## Ag2AuZn2 (space group C2/m)
r²SCAN results
remark: elastically unstable
elastic constant (C11): 179 GPa
elastic constant (C12): 63.9 GPa
elastic constant (C13): 94.3 GPa
elastic constant (C22): 167 GPa
elastic constant (C23): 107 GPa
elastic constant (C33): 132 GPa

## K2EuWO4(PO4) (space group Ibca)
r²SCAN results
elastic constant (C44): 17.0 GPa
elastic constant (C55): 8.0 GPa
elastic constant (C66): 25.4 GPa

## La2BiAs3 (space group Imm2)
r2SCAN+rVV10 results
elastic constant (C11): 124 GPa
elastic constant (C12): 20.4 GPa
elastic constant (C13): 55.6 GPa
elastic constant (C22): 160 GPa
elastic constant (C23): 18.6 GPa
elastic constant (C33): 109 GPa

## PtSi (space group Cmcm)
r²SCAN results
elastic constant (C11): 106 GPa
elastic constant (C12): 114 GPa
elastic constant (C13): 100 GPa
elastic constant (C22): 359 GPa
elastic constant (C23): 168 GPa
elastic constant (C33): 303 GPa

## Ba4TiN4 (space group P-1)
r²SCAN results
elastic constant (C11): 98.4 GPa
elastic constant (C12): 39.1 GPa
elastic constant (C13): 48.8 GPa
elastic constant (C22): 85.7 GPa
elastic constant (C23): 49.8 GPa
elastic constant (C33): 96.4 GPa

## Sc12AgAl3 (space group P4/mmm)
r²SCAN results
elastic constant (C11): 100 GPa
elastic constant (C12): 48.3 GPa
elastic constant (C13): 45.6 GPa
elastic constant (C33): 103 GPa
elastic constant (C44): 43.0 GPa
elastic constant (C66): 48.0 GPa

## Sr3Co2TaO9 (space group C2)
r2SCAN+U and HSE06 results
elastic constant (C11): 268 GPa
elastic constant (C12): 81.9 GPa
elastic constant (C13): 80.8 GPa
elastic constant (C22): 265 GPa
elastic constant (C23): 83.6 GPa
elastic constant (C33): 280 GPa

## Hf4Rh5Ir (space group C2/m)
r²SCAN results
elastic constant (C46): -8.4 GPa

## Zn4O(AsO4)2 (space group P21/c)
r²SCAN results
elastic constant (C46): 9.9 GPa

## C16H14K2N6O5 (space group C2)
r2SCAN+rVV10 and r2SCAN results
elastic constant (C11): 29.2 GPa
elastic constant (C12): 11.2 GPa
elastic constant (C13): 10.1 GPa
elastic constant (C22): 24.9 GPa
elastic constant (C23): 16.1 GPa
elastic constant (C33): 19.4 GPa